First-principles data

With r²SCAN+rVV10, we obtain for C₁₁H₈Fe₂O₇S₂ (P-1) a cell volume (Z = 2) of 718.8 Å³.
With r2SCAN meta-GGA, we obtain for intermetallic Zr₂Ir₃In₂ (Cm) a cell volume of 264.9 Å³ and a number of formula units Z of 2.
With MS-PBEl, we obtain for TiS (P-6m2) a cell volume of 29.89 Å³ and a number of atoms in the cell of 2.
With LAK, we obtain for intermetallic CrRu₃ (P6₃/mmc) a cell volume of 108.4 Å³ and a number of atoms in the cell of 8.
Calculations on the yttrium scandium gallium nitride YSc₂GaN₄ (P4/mmm) with GGA-PBE yield a cell volume of 97.08 Å³ and a number of formula units Z of 1.
With PET-MAD-S 1.6 (machine-learned potential), we obtain for the gallium scandium oxide GaScO₃ (R3) a cell volume (hexagonal axes, Z = 6) of 331.6 Å³.
Calculations on LaGe₂NbO₈ (I-4m2) with r2SCAN meta-GGA yield a cell volume (Z = 2) of 305.6 Å³ and a volume per atom of 12.73 Å³.
With r2SCAN meta-GGA, we obtain for CsGaSe2 (C2/c) a cell volume (Z = 4) of 559.5 Å³ and a volume per atom of 34.97 Å³.
Calculations on VMnSi4 (P4/mmm) with r2SCAN meta-GGA yield a cell volume (Z = 1) of 72.00 Å³.
Calculations on Hg5SeTe4 (R3m) with Stillinger-Weber (force field) yield a cell volume (hexagonal axes) of 975.9 Å³ and a number of formula units Z of 3.
With r²SCAN+rVV10, we obtain for Rb3Ac3NpSe8 (R-3m) a cell volume (hexagonal axes) of 1673 Å³ and a number of formula units Z of 3.
Calculations on intermetallic Ag₂Cd (Immm) with SevenNet-l3i5 (machine-learned potential) yield a cell volume (Z = 2) of 113.9 Å³.